Computed values

We ran r2SCAN+rVV10 on C8H7BrO4 (P21/c, No. 14) and found that its energy above the hull (EAH) is 276 meV per atom, its cohesive energy is 4.91 eV atom⁻¹ and its volumetric mass density is 1.98 g/cm3.
We ran MACE-MPA-0 (machine-learned potential) on In2Al4P3Sb3 (P3m1) (-3% biaxial strain in the (11-20) plane) and found that its wavenumber of the lowest-lying optical phonon at the Brillouin zone centre (negative if imaginary) is 23.22 cm^-1.
We ran r2SCAN+rVV10 on F-43m GaP(111)B on R-3m RbHoS2(0001) and found that its work of separation W_sep is 0.672 J/m^2, its shortest distance across the interface is 2.35 Å and its interface dipole potential is 4.25 eV.
We ran hybrid DFT (HSE06) on IrRhSr2O6 (C2/m, No. 12) and found that its largest sphere-integrated Ir moment magnitude is 0.62 μB, its largest sphere-integrated Rh moment magnitude is 0.33 μB and its largest sphere-integrated O moment magnitude is 0.19 μB.
We ran r2SCAN + SOC on Ag2InGaS4 (I-4) (remark: The undoped crystal's own electrons and holes change the coefficient by 10 μV/K or more up to 10¹⁸ per cm³ at 900 K, and the second set's often at heavier doping and lower temperature too. Those values hang on the gap, and on giving electrons and holes the same relaxation time. r2SCAN usually makes a gap too narrow. HSE06 gives these bands a gap of 1.83 eV) and found that its intrinsic electrical conductivity in the a direction divided by the relaxation time at 600 K is 7e-05 ×10¹⁸ per Ω m s, its intrinsic electrical conductivity in the a direction divided by the relaxation time at 900 K is 0.0061 ×10¹⁸ per Ω m s, its relaxation-time-normalized electrical conductivity of the undoped crystal parallel to the c axis at 600 K is 7.6e-05 ×10¹⁸ per Ω m s and its relaxation-time-normalized electrical conductivity of the undoped crystal parallel to the c axis at 900 K is 0.0065 ×10¹⁸ per Ω m s.
We ran DFT (r2SCAN) on Zr3CrIn3S8 (P21/m, No. 11) and found that its 3p orbital population per S atom (occupied states) is 4.6 and its mean energy of the filled sulfur 3p states measured from the Fermi level is -4.17 eV.
When CoAgF3(01-12) surface (R-3c, No. 167) (F termination above Co, from the bulk band edges) is calculated with r2SCAN+U, the CBM depth below vacuum is 4.08 eV.
When CdCs2Te2 (Ibam, No. 72) is calculated with SevenNet-0+D3(BJ) (machine-learned potential), the average volume per atom is 44.7 Å^3/atom.